Computed values

## Pb2TeS (space group Cm)
DFT (r2SCAN) results
conventional cell volume: 764.0 Å³
number of formula units Z: 6

## Pb₂Cd₂SeSTe₂ (space group Pm)
DFT (PBEsol) results
cell volume: 215.8 Å³
number of atoms in the cell: 8

## nickel titanium (TiNi) (space group P4/mmm)
MEAM (force field) results
volume of the unit cell: 26.13 Å³
number of atoms in the cell: 2

## YPdAl₅ (space group P4/mmm)
r2SCAN+D3(BJ)-ATM results
unit cell volume: 126.0 Å³
number of atoms in the cell: 7

## Nb₂FeB₂ (space group P4/mbm)
DFT (PBE) results
unit cell volume (10 atoms): 114.2 Å³

## NiSe (space group P63/m)
DFT (r2SCAN) results
cell volume V (12 atoms): 254.1 Å³

## Ga₂PSb (space group Cm)
SCAN+rVV10 results
volume of the unit cell: 382.9 Å³
number of formula units Z: 4

## Ru₄CuGa₅ (space group P4/mmm)
DFT (PBEsol) results
cell volume: 133.0 Å³
number of formula units Z: 1
volume per atom: 13.30 Å³

## Pb₂CdAs₂ (space group Cmc2₁)
DFT (PBE) results
unit cell volume (20 atoms): 571.6 Å³

## Ti₄PN₂S (space group P-6m2)
DFT (r2SCAN) results
volume of the unit cell: 97.01 Å³
number of atoms in the cell: 8
volume per atom: 12.13 Å³

## gallium(III) nitride (GaN) (space group R3m)
DFT (r2SCAN) results
cell volume V (hexagonal axes): 341.2 Å³
number of formula units Z: 15
volume per atom: 11.37 Å³

## Sc₂Nb₂BiAs (space group Cmcm)
DFT (PBEsol) results
unit cell volume (Z = 4): 475.3 Å³
volume per atom: 19.80 Å³

## double perovskite Ba₂ScTaO₆ (space group Fm-3m)
DFT (LDA) results
unit cell volume (Z = 4): 534.0 Å³

## IrO2 (space group Pa-3)
hybrid DFT (HSE06) results
unit cell volume (12 atoms): 114.2 Å³

## IrAuSn₄ (space group P4/mmm)
PET-OMat-S (machine-learned potential) results
unit cell volume (Z = 1): 143.1 Å³

## CaPd₂As (space group Pnma)
DFT (r2SCAN) results
unit-cell volume: 296.3 Å³
number of atoms in the cell: 16

## metallic lead (Pb) (space group Fm-3m)
LAK results
volume of the unit cell (4 atoms): 140.9 Å³

## Zr₅AgSb₃ (space group P6₃/mcm)
DFT (PBE) results
unit cell volume (18 atoms): 389.0 Å³

## Mg₃In₃Si₂ (space group Pm)
RPBE results
unit cell volume: 192.3 Å³
number of atoms in the cell: 8

## SrCaHfBiO₆ (space group Cm)
SevenNet-0 (machine-learned potential) results
volume of the unit cell (Z = 2): 293.2 Å³
volume per atom: 14.66 Å³

## cubic gallium(III) antimonide
PET-OMat-S (machine-learned potential) results
unit cell volume (Z = 4): 240.1 Å³

## hafnium germanate (HfGeO₄) (space group P-4m2)
DFT (PBEsol) results
unit-cell volume: 62.29 Å³
number of atoms in the cell: 6
volume per atom: 10.38 Å³

## LiBe₂F₅ (space group Ccc2)
r2SCAN+rVV10 results
unit cell volume: 553.0 Å³
number of atoms in the cell: 32
volume per atom: 17.28 Å³

## Ba4O3 (space group P-43m)
DFT (PBEsol) results
volume of the conventional unit cell: 214.3 Å³
number of formula units Z: 1
volume per atom: 30.62 Å³